Simulation summary

Mg30ZnSnO32 [P4/mmm] by r2SCAN -> E$_{form}$ -2.8 eV atom⁻¹
RbAgS$_3$ [No. 15] by r²SCAN+rVV10 -> E$_{form}$ -0.5 eV atom⁻¹
Mg$_2$Cd$_2$ZnTe$_5$ [No. 44] by PBEsol -> E$_{form}$ -0.5 eV atom⁻¹
VWMo$_2$Si$_8$ [No. 47] by r2SCAN -> E$_{form}$ -0.4 eV atom⁻¹
ThTc$_3$B$_2$ [No. 191] by r2SCAN -> E$_{form}$ -0.3 eV atom⁻¹
FeZrI6 [P-31m] by r²SCAN+U+rVV10 -> E$_{form}$ -0.8 eV atom⁻¹
C$_5$H$_4$ClNO$_3$S [No. 14] by r²SCAN+rVV10 -> E$_{form}$ -0.4 eV atom⁻¹
CaSnSiO5 [C2/c] by r2SCAN -> E$_{form}$ -2.8 eV atom⁻¹
Hf$_x$Ti$_{1-x}$Se$_2$ (x = 0.259) [No. 164], randomly mixed alloy by r²SCAN+rVV10 -> E$_{form}$ -1.4 eV atom⁻¹
InScAl$_2$N$_4$ [No. 119] by MACE-MPA-0 (machine-learned potential) -> E$_{form}$ -0.9 eV atom⁻¹
RhAsS [No. 198] by MACE-MPA-0 (machine-learned potential) -> E$_{form}$ -0.6 eV atom⁻¹
CaPtOF2 [Pmm2] by r2SCAN -> E$_{form}$ -2.6 eV atom⁻¹
GeSb [P-3m1] by r²SCAN+rVV10 -> E$_{form}$ 0.1 eV atom⁻¹
NaGaCl3 [P21/m] by r²SCAN+rVV10 -> E$_{form}$ -1.7 eV atom⁻¹
PtCu$_2$Al [No. 216] by HSE06 -> E$_{form}$ -0.5 eV atom⁻¹
Sr$_2$AgGe$_3$ [No. 69] by r2SCAN -> E$_{form}$ -0.6 eV atom⁻¹
InSnTe$_2$ [No. 166] by r²SCAN+rVV10 -> E$_{form}$ -0.3 eV atom⁻¹
Si$_3$Ge$_4$ [No. 166] by PET-OMAD-S (machine-learned potential) -> E$_{form}$ 0.0 eV atom⁻¹
La$_3$Pd$_4$Pb$_4$ [No. 71] by r2SCAN -> E$_{form}$ -0.7 eV atom⁻¹
YHf$_2$ZrN$_4$ [No. 194] by r2SCAN -> E$_{form}$ -2.0 eV atom⁻¹
Sr3La2As4 [C2/m] by r2SCAN -> E$_{form}$ -1.5 eV atom⁻¹
AgMg$_2$(PO$_4$)$_2$ [No. 14] by r2SCAN -> E$_{form}$ -2.3 eV atom⁻¹
Ca$_2$Pt$_4$CuSn$_3$ [No. 115] by r2SCAN -> E$_{form}$ -0.7 eV atom⁻¹
monoclinic Sc₂InAlGa₂N₆ [No. 6] by SOGGA -> E$_{form}$ -0.9 eV atom⁻¹